First-principles data

Q: What does PBE give for rock salt DyS?
A: The calculated density is 7.68 g/cm3, the energy above the lowest-energy combination of other phases is -202 meV per atom and the N(E_F) is 0.44 per eV per atom.